DFT results

At the DFT (PBEsol) level, VMoMnGe [F-43m] (remark: not the ground state; doubtful) shows a largest local spin magnetic moment μ_spin of 0.926 μ_B.

At the r²SCAN+U level, Li2NiO2 [P-3m1] shows a magnitude of CQ(Ni) of 1.03 MHz, a highest NQR transition frequency for Ni of 0.517 MHz, an EFG Vzz (O) of -0.27 ×10²¹ V/m², a quadrupole asymmetry parameter for oxygen of 0.00, a magnitude of CQ(O) of 0.167 MHz and a highest NQR transition frequency for O of 0.050 MHz.

According to r²SCAN+rVV10, C12H22Er2O23 [P1] (remark: 4f levels left out) has an E above hull of 96 meV atom⁻¹ and a volumetric mass density of 2.72 g cm⁻³.

At the r²SCAN+rVV10 level, a (21-31) slab of Pb4Bi3 [P63/m] shows a surface energy γ of 0.43 J m⁻².

According to DFT (PBEsol), CaPt2AlGa [P4/nmm] (remark: without LO-TO splitting) has a highest Γ-point phonon frequency of 337 1/cm.

According to r²SCAN with HSE06 band edges, carbon at the phosphorus position (C_P) in marcasite-type FeP2 [Pnnm] (in the growth regime where the defect forms most readily) (remark: further charges may be stable) has a formation energy in the +2 charge state with the Fermi level at the valence band maximum of 1.79 eV, a formation energy in the +1 charge state with the Fermi level at the valence band maximum of 2.56 eV, a formation energy in the 0 charge state with the Fermi level at the valence band maximum of 3.33 eV and a formation energy in the -1 charge state with the Fermi level at the valence band maximum of 4.29 eV.

At the DFT (r2SCAN) level, D019 Ni3In shows a total magnetic moment per atom of 0.22 μB/atom.

According to DFT (r2SCAN), Hf3GaCN [P-3m1] has a real part ε1 of the complex permittivity for 633 nm light of 2.2 and an imaginary part of the dielectric constant at a wavelength of 633 nm of 22.

At the r²SCAN+U level, CsUWO6 [Imma] shows an average volume per atom of 17.5 Å³ per atom.

At the r²SCAN+rVV10 with HSE06 band edges level, Ca4As3 [Pbam] shows an n-type pinning energy below the conduction band minimum of -0.48 eV.

At the DFT (r2SCAN) level, Ca2WN3 [P-1] (temp. 600 K) shows a third-order force as a percentage of the second-order force for classical thermal displacements of 21, a percentage contribution of four-phonon processes to the scattering of heat-carrying phonons of 18 and a coherences' conductivity κC as a percentage of total lattice thermal conductivity of 29.

According to HISS, Rb2CrBr4 [I4/mmm] (remark: doubtful) has a calculated energy gap of 1.96 eV.

According to DFT (r2SCAN), Ag2PdGaF6 [P-1] has an effective mass mn* for electrons 22° away from [11−1] of 0.57 mₑ, a me* at 22° from b of 0.68 mₑ and a me* (15° from [001]) of 1.4 mₑ.

According to DFT (r2SCAN), LiPbNpO5 [C2/c] has an average volume per atom of 15.4 Å³ per atom.

At the DFT (r2SCAN) level, HfZr2Ga9 [P4/mmm] shows a bulk modulus K of 105 GPa.

According to HSE12s, a (001) film of MgCd4O5 (about 9 Å thick) (remark: doubtful: this k-mesh is coarse for a metal) has an ionization potential (IP) of 5.62 eV.

According to DFT (r2SCAN), MgCr2S4 [Fd-3m] has an elastic stiffness constant C11 of 119 GPa, an elastic stiffness constant C12 of 73.3 GPa and an elastic stiffness constant C44 of 48.5 GPa.

According to r²SCAN+rVV10, BeIn2Se4 [I-42m] (temp. 300 K) has a κ_lat (a axis) of 6.4 W/(m·K), a b-axis lattice thermal conductivity of 6.4 W/(m·K) and a κL along c of 7.7 W/(m·K).

According to DFT (r2SCAN), RbLi6(BO3)2F [Pnma] (at 300 K) has a frequency at 50% cumulative lattice thermal conductivity of 78 1/cm and a frequency at 90% cumulative lattice thermal conductivity of 271 1/cm.

According to DFT (r2SCAN), CuMoO4 [Cmcm] has an electron m* (∥ c) of 14 mₑ and a me*[100] of 20 mₑ.

According to DFT (r2SCAN), Nb4Ir5In [P4/mmm] has an average Nb Bader charge of 1.28 e, an average Ir Bader charge of -1.17 e and an average In Bader charge of 0.71 e.

According to DFT (r2SCAN), Zn3Te2Se [Immm] has a lowest optical phonon frequency at Γ (imaginary shown as negative) of -72.97 1/cm.

According to HISS, Y4PdS2 [Cmcm] has a D(E) averaged from about 0.4 eV below to about 0.4 eV above EF of 0.457 states/eV per atom.

At the r²SCAN+rVV10 level, rock-salt InTe shows an average on-site harmonic force constant for indium of 48 N/m and an average on-site harmonic force constant for tellurium of 57 N/m.

According to DFT (r2SCAN), α′-Ga2S3 [Cc] (temp. 300 K) has a κ_lat (a axis) of 8.0 W/(m·K), a b-axis lattice thermal conductivity of 6.4 W/(m·K) and a κL along c of 11 W/(m·K).

At the DFT (PBEsol) level, Ag8In [I4/mmm] (remark: doubtful: the k-mesh, or the interpolation on it, may be too coarse) shows a D(E) averaged from about 0.2 eV below to about 0.2 eV above EF of 0.275 states/eV per atom.

At the r²SCAN+rVV10 level, CsSnH [P21/m] shows an electron effective mass m* (in-plane) of 0.16 mₑ, an electron DOS effective mass of 0.70 mₑ, an effective density of states for electrons at room temperature of 1.5e+19 per cm³, an energy of the next conduction band above the lowest one of 0.76 eV, a hole effective mass of 1.4 mₑ and a hole effective mass parallel to the layers of 1.1 mₑ.

According to DFT (r2SCAN), LaGaO3 [Imma] has a n(Ga 4p) per atom summed over filled states of 0.7, a band center ε_4p − E_VBM of occupied Ga states of -3.50 eV, a n(O 2p) per atom summed over filled states of 4.9 and a band center ε_2p − E_VBM of occupied O states of -1.82 eV.

At the DFT (r2SCAN) level, Ta6NiRh [Pm-3] shows an E_form of -0.22 eV per atom.

According to DFT (r2SCAN), TiV2PdN [P4/mmm] has a fractional change in magnetic moment per fractional change in volume of 1.80 and an incompressibility K of 198 GPa.

According to PET-OMAD-S (machine-learned potential), Au2SnSb [R-3m] has an average volume per atom of 22.5 Å³ per atom.

At the DFT (r2SCAN) level, La5RuGa2 [Pbam] shows an interband imaginary permittivity ε″ at 0.5 eV of 73, an interband imaginary permittivity ε″ at 0.75 eV of 56, an interband imaginary permittivity ε″ at 1 eV of 36, an interband imaginary permittivity ε″ at 1.25 eV of 29, an interband imaginary permittivity ε″ at 1.5 eV of 24 and an interband imaginary permittivity ε″ at 2 eV of 22.